With DFT-LDA, we obtain for the (100) surface of YTi2Ir2 (space group I4/mmm) (8.4 Å film) a density of states within about 0.2 eV of the Fermi energy of 1.312 states/eV per atom. Calculations on Cr2NiScO6 (space group R3, #146) with SOGGA yield a density of states within about 0.2 eV of the Fermi energy of 0.523 states/eV per atom, a spin polarization around the Fermi energy of 99.98 % and a max. atomic spin moment ms of 2.481 Bohr magnetons. Calculations on Ag2Ni3La (space group Cmmm, #65) with DFT (r2SCAN) yield a density of states within about 0.2 eV of the Fermi energy of 0.597 states/eV per atom, a direction-averaged Drude plasma frequency of 3.512 eV and a mean ρ0 × λ over crystal directions of 15.32 10⁻¹⁶ Ω m². With r2SCAN+D3(BJ), we obtain for TiTeSe2 (space group Pm, #6) (+3.6% [100] uniaxial strain) (remark: doubtful: the average over energy may be far from the value at the Fermi level itself, and can even change the other way) a density of states within about 0.2 eV of the Fermi energy of 0.188 states/eV per atom. Calculations on Cd5SSe2Te2 (space group R3m, #160) with DFT (PBEsol) yield a density of states within about 0.2 eV of the Fermi energy of 0.219 states/eV per atom, a shear modulus (VRH average) of 26.10 GPa, a Young's modulus (Voigt–Reuss–Hill average) of 69.20 GPa, a polycrystalline Poisson's ratio ν (Hill average) of 0.326, a polycrystalline longitudinal sound velocity of 3.770 km s⁻¹ and a polycrystalline transverse sound velocity of 1.917 km s⁻¹. With v2-sregTM, we obtain for InBa5 (space group P4/mmm, #123) (+2% [100] uniaxial strain) a density of states within about 0.2 eV of the Fermi energy of 1.587 states/eV per atom. With SCAN, we obtain for Pt4Mg2B (space group Cmmm, #65) a density of states within about 0.2 eV of the Fermi energy of 0.296 states/eV per atom. With PBEsol+SOC, we obtain for Zn4Pd3Rh (space group P4/mmm, #123) a density of states within about 0.2 eV of the Fermi energy of 0.234 states/eV per atom. With r2SCAN+rVV10, we obtain for Ti3Te2 (space group I4/mmm, #139) a density of states within about 0.2 eV of the Fermi energy of 0.744 states/eV per atom. With HSE12s, we obtain for a (010)-oriented surface of NiW2B2 (space group Immm, #71) (6.8 Å slab) (remark: doubtful) a density of states within about 0.2 eV of the Fermi energy of 0.216 states/eV per atom. With DFT (r2SCAN), we obtain for a thin (100)-oriented layer of Al2Ir2La (thickness ≈ 8 Å, indices referred to the ordered cell) a density of states within about 0.2 eV of the Fermi energy of 0.566 states/eV per atom. With PBEsol+SOC, we obtain for Ir2UGe2 (space group I4/mmm, #139) (remark: not the ground state; doubtful) a density of states within about 0.2 eV of the Fermi energy of 1.361 states/eV per atom, a max. atomic spin moment ms of 1.413 Bohr magnetons and a maximum absolute local orbital moment of 2.398 Bohr magnetons. Calculations on TiMo5 (space group C2/m) with WC yield a density of states within about 0.2 eV of the Fermi energy of 0.561 states/eV per atom. Calculations on L12 ZnCu3 with MVS yield a density of states within about 0.2 eV of the Fermi energy of 0.272 states/eV per atom and an average vF of 11.48 10⁵ m/s. With DFT-LDA, we obtain for La2AsBi (space group R-3m) a density of states within about 0.2 eV of the Fermi energy of 0.163 states/eV per atom and an average vF of 4.337 10⁵ m/s. Calculations on ScIrFeGa (space group F-43m) with DFT (r2SCAN) yield a density of states within about 0.2 eV of the Fermi energy of 1.508 states/eV per atom, an average vF of 1.839 10⁵ m/s, a spin polarization around the Fermi energy of -72.26 % and a max. atomic spin moment ms of 2.659 Bohr magnetons. With DFT (PBEsol), we obtain for AuY4AsSe2 (space group P2/m, #10) a density of states within about 0.2 eV of the Fermi energy of 0.510 states/eV per atom. Calculations on SrCaCd (space group P4/nmm) with hybrid DFT (HSE06) yield a density of states within about 0.2 eV of the Fermi energy of 0.823 states/eV per atom. Calculations on the (100) surface of YSc2Sb3 (space group I4/mmm) (6.3 Å film) with DFT (PBEsol) (remark: doubtful) yield a density of states within about 0.2 eV of the Fermi energy of 0.552 states/eV per atom. Calculations on ZrHf2Se4Te2 (space group P3m1, #156) with LAK yield a density of states within about 0.2 eV of the Fermi energy of 0.131 states/eV per atom. Calculations on the (100) surface of Ag7Al (space group I4/mmm) (10.1 Å film) with DFT (r2SCAN) (remark: doubtful) yield a density of states within about 0.2 eV of the Fermi energy of 0.352 states/eV per atom. With WC, we obtain for Ti2Co3Zn (space group R-3m) a density of states within about 0.2 eV of the Fermi energy of 1.336 states/eV per atom. Calculations on Ba3LaO4 (space group C2/m) (-1.5% biaxial strain in the (001) plane) with WC yield a density of states within about 0.2 eV of the Fermi energy of 0.204 states/eV per atom, a strain energy Es of 4.804 meV/atom and a half-trace of the in-plane stress tensor (compression negative) of -2.772 GPa. Calculations on In3Ag4 (space group I4/mmm, #139) with DFT (PBEsol) (remark: doubtful) yield a density of states within about 0.2 eV of the Fermi energy of 0.267 states/eV per atom. With hybrid DFT (HSE06), we obtain for AlAu2Hf (space group Fm-3m, #225) a density of states within about 0.2 eV of the Fermi energy of 0.253 states/eV per atom and an average vF of 9.577 10⁵ m/s. Calculations on a thin (001)-oriented layer of NiMoB2 (film thickness ~13 Å, plane indexed on the ordered lattice, Pt replacing the outermost Ni atoms) with vdW-DF yield a density of states within about 0.2 eV of the Fermi energy of 0.390 states/eV per atom. With TM, we obtain for GaFe4Ti3 (space group P4/mmm, #123) (+3% (001) biaxial strain) (remark: doubtful) a density of states within about 0.2 eV of the Fermi energy of 0.607 states/eV per atom. Calculations on rutile TaO2 (space group P42/mnm) with DFT-LDA yield a density of states within about 0.2 eV of the Fermi energy of 0.402 states/eV per atom. Calculations on NbP2 (space group P6/mmm) with DFT (PBEsol) yield a density of states within about 0.2 eV of the Fermi energy of 0.649 states/eV per atom and an average vF of 6.589 10⁵ m/s. With r2SCAN-L, we obtain for NiIr (space group I41/amd, #141) a density of states within about 0.2 eV of the Fermi energy of 1.169 states/eV per atom and an average vF of 3.269 10⁵ m/s. With DFT-LDA, we obtain for SnGe2C (space group R3m) (-2% biaxial strain in the (0001) plane) a density of states within about 0.2 eV of the Fermi energy of 0.093 states/eV per atom. With DFT (r2SCAN), we obtain for Sc4S3 (space group Cmmm, #65) (shear strain of +1.12% between the [010] and [100] directions) a density of states within about 0.2 eV of the Fermi energy of 0.487 states/eV per atom, a strain energy Es of 0.312 meV/atom and a σ_shear of 0.464 GPa.